DFT results

formula, space group, system, functional, result
Ga2AlBN4, P-42m, +2.25% biaxial strain in the (001) plane, PBEsol, C33 284.9 GPa; C44 183.3 GPa; strain energy 9.603 meV/atom; half-trace of the in-plane stress tensor (compression negative) 7.264 GPa; Poisson's ratio (Voigt–Reuss–Hill average) 0.230; vL (polycrystal) 8.847 km/s
Li2CrTi2OF14, I4_1/a, -, r²SCAN+rVV10, modulus of rigidity (G) 13 GPa; Young's modulus 33.1 GPa